Entropy at 300 K: theory against experiment

### α-HgS
| source | value | notes |
|---|---|---|
| lab | 82.4 J/(mol K) | standard entropy, cinnabar (red), 298.15 K |
| PET-OMAD-S (machine-learned potential) | 86.32 J/(K mol HgS) | calculated |
| r2SCAN | 86.44 J/(K mol HgS) | calculated |
| PBEsol | 86.4 J/(K mol HgS) | calculated |

### CaF2 (Fm-3m)
| source | value | notes |
|---|---|---|
| lab | 68.87 J/(mol K) | standard entropy, fluorite, 298 K |
| PBEsol | 69.18 J/(K mol CaF2) | calculated |
| PBE | 72.81 J/(K mol CaF2) | calculated |
| PET-OMAD-S (machine-learned potential) | 69.48 J/(K mol CaF2) | calculated |

### magnesite (MgCO3) (R-3c)
| source | value | notes |
|---|---|---|
| lab | 66 J/(mol K) | standard entropy, 298 K |
| PBEsol | 65.45 J/(K mol MgCO3) | calculated |
| PET-OMAD-S (machine-learned potential) | 65.25 J/(K mol MgCO3) | calculated |
| r2SCAN | 62.6 J/(K mol MgCO3) | calculated |

### Cr3Si (Pm-3n)
| source | value | notes |
|---|---|---|
| lab | 86.3 J/(mol K) | standard entropy, 298 K |
| lab | 20.96 cal/(mol K) | standard entropy, 298 K |
| lab | 20.6 cal/(mol K) | standard entropy, 298 K |
| PET-OMAD-S (machine-learned potential) | 78.2 J/(K mol Cr3Si) | calculated |
| PBEsol | 78.52 J/(K mol Cr3Si) | calculated |